First-principles data

DFT-r2SCAN run on tetragonal magnesium cobalt germanide (MgCo₂Ge₂) [I4/mmm, No. 139] finished: reflectivity at 450 nm = 39 %, reflectivity at 550 nm = 36 %, reflectivity at 633 nm = 51 %, reflectivity at 650 nm = 54 %
DFT-r2SCAN run on monoclinic Ba₂Cd(BO₃)₂ [C2/m, No. 12] finished: modulus of rigidity = 36.1 GPa, Young's modulus = 95.2 GPa, Poisson ratio (ν) = 0.32, volumetric mass density = 5.58 g cm⁻³, inverse volume compressibility = 81.8 GPa, A_U = 1.5
DFT-r2SCAN run on monoclinic Cu₃Nb(PO₄)₄ [Pm, No. 6] finished: B/G = 1.18, longitudinal sound velocity v_L = 5.03 km/s, S-wave velocity V_S = 3.17 km/s, mean sound speed = 3.49 km/s, Debye temperature θ_D = 459 K, minimal lattice thermal conductivity (k_min) = 1.2 W m-1 K-1
r²SCAN and r²SCAN+rVV10 run on rhombohedral ZrP₂Se₆ [R3, No. 146] (remark: signs depend on the cell's orientation) finished: Pockels tensor component r22 (electronic part) = -0.32 pm/V, Pockels tensor component r33 (electronic part) = -0.21 pm/V, Pockels tensor component r41 (electronic part) = 0.00 pm/V, Pockels tensor component r11 (electronic part) = -0.09 pm/V, Pockels tensor component r51 (electronic part) = 0.12 pm/V, Pockels tensor component r13 (electronic part) = 0.08 pm/V
r²SCAN+rVV10 with HSE06 band edges run on Fm-3m Rb2Se(111) on P63/mmc MoS2(0001) finished: VBO (Rb₂Se − MoS₂) = 0.88 eV, CBO (Rb₂Se − MoS₂) = 2.06 eV
r²SCAN+rVV10 run on monoclinic AuSbTe(010) [C2/c, No. 15], top layer AuSb, then Te finished: γ_surf = 0.41 J/m^2
DFT-r2SCAN run on MgNi3In2 [Cmmm] finished: colour parameter L* = 70, colour parameter a* = 2, colour coordinate b* = 7, CIELAB chroma C* = 7
DFT-r2SCAN run on tetragonal La₂Pt₄Ge₃P [P4̄m2, No. 115] finished: plasma frequency = 4.19 eV, Fermi-surface rms average of v_F = 4.73 ×10⁵ m/s, resistivity–mean free path product (ρλ) = 14.3 ×10⁻¹⁶ Ω m², ħω_p,min = 2.52 eV, largest principal value of ω_p = 4.81 eV, ρλ along the most favorable axis = 11.4 ×10⁻¹⁶ Ω m²
r²SCAN+rVV10 run on orthorhombic barium lanthanum palladium sulfide (BaLaPdS₃) [Cmcm, No. 63] finished: plasma frequency = 1.84 eV, Fermi-surface rms average of v_F = 2.17 ×10⁵ m/s, resistivity–mean free path product (ρλ) = 33.4 ×10⁻¹⁶ Ω m², ħω_p,min = 1.06 eV, largest principal value of ω_p = 2.72 eV, ρλ along the most favorable axis = 16.4 ×10⁻¹⁶ Ω m²
DFT-HSE06 run on tetragonal titanium nickel gallium antimonide (Ti₂Ni₂GaSb) [I4̄2d, No. 122], point defect Te_Sb (remark: further charges may be stable) finished: (+1/0) thermodynamic transition level above the valence band edge = 0.70 eV, (+1/0) thermodynamic transition level below the conduction band edge = 0.01 eV
DFT-r2SCAN run on LaY7Sc2 [Immm] finished: density of states at the Fermi level = 1.25 per eV per atom
DFT-r2SCAN run on orthorhombic La-Pd-Pt compound La₂PdPt₂ [Immm, No. 71] finished: C44 = 19.0 GPa, C55 = 27.2 GPa, C66 = 35.3 GPa
r²SCAN+rVV10 run on a-Ge₀.₁₄Te₀.₅Se₀.₃₆ (remark: a learned potential made the glass; the alloy has partly unmixed) finished: Born effective charge averaged over Ge atoms = 2.55 e, Born effective charge averaged over Se atoms = -1.30 e, Born effective charge averaged over Te atoms = 0.23 e
r²SCAN+U run on PdCrF6 [R-3] finished: C15 = 6.8 GPa
DFT-HSE06 run on Ba3AlN3 [P21/c] finished: magnetic moment = 0.00 μB/atom
DFT-PBEsol run on monoclinic potassium copper gallium fluoride (K₂CuGaF₆) [C2/m, No. 12] finished: static dielectric constant κ = 4.5
DFT-HSE06 run on rhombohedral MgCN₂ [R3̄m, No. 166], under biaxial strain of +1.5% in the (0001) plane finished: calculated bandgap energy = 5.23 eV
DFT-r2SCAN run on wurtzite GaN [P63mc], C on Ga's site next to a vacancy of N (remark: C_Ga–v_N can rearrange into a lower defect) finished: metastable (+4/+3) thermodynamic transition level above the valence band edge = -0.04 eV, metastable (+3/+2) thermodynamic transition level above the valence band edge = -0.19 eV
DFT-r2SCAN run on HfNi2Si2 [I4/mmm], Pb substituting for Ni, 10% Pb finished: lattice parameter a = 3.764 angstrom, c lattice constant = 9.882 angstrom, average distance from the impurity site to the 4 nearest atoms = 2.563 angstrom, per-atom volume change ΔV/V_0 = 4.904 %
DFT-r2SCAN run on tetragonal strontium yttrium ruthenium silicide (SrYRu₂Si₂) [P4mm, No. 99] finished: real part of the dielectric constant at a wavelength of 633 nm = 4.5, imaginary part of the dielectric constant at a wavelength of 633 nm = 13
r²SCAN+rVV10 and r²SCAN run on monoclinic ordered Mg₀.₅Zn₀.₅Se [Cm, No. 8] finished: C44 = 26.3 GPa, C55 = 23.5 GPa, C66 = 15.9 GPa, C15 = 3.0 GPa, C25 = 7.3 GPa, C35 = -9.7 GPa
DFT-r2SCAN run on hexagonal titanium aluminum phosphide (Ti₆AlP₂) [P6̄2m, No. 189] finished: modulus of rigidity = 80.8 GPa, Young's modulus = 204 GPa, Poisson ratio (ν) = 0.26, volumetric mass density = 4.48 g cm⁻³, inverse volume compressibility = 143 GPa, A_U = 0.21
DFT-r2SCAN run on rhombohedral bismuth magnesium zirconium oxide (Bi₂MgZrO₆) [R3, No. 146], T = 300 K finished: median mean free path (MFP) of heat-conducting phonons = 35 nm, median speed of heat-carrying phonons = 2.5 km/s, median phonon scattering time for heat-carrying modes = 14 ps
HSE06+D3 run on triclinic C₂₄H₁₈N₆ [P1̄, No. 2], P = 0.5 GPa finished: first-shell H bond distance (max.) = 1.092 angstrom, relative volume change = -4.606 %